We ran r²SCAN on NaLiS (P-62m, #189) and found that its net magnetic moment is 0.00 μB per formula unit. When Ca7CuPt24O48 (Cmmm, #65) is calculated with r²SCAN (remark: the magnetic order is undecided), the total spin moment per formula unit is 0.90 μB.